Simulation summary

When interstitial Cu in BaCu2Se2 (Pnma) is calculated with DD-RSH-CAM, the (+/0) level relative to the valence band maximum is 1.97 eV, the (+/0) level's depth below the conduction band minimum is 0.13 eV, the (0/-) level relative to the valence band maximum is 2.09 eV and the (0/-) level's depth below the conduction band minimum is 0.01 eV.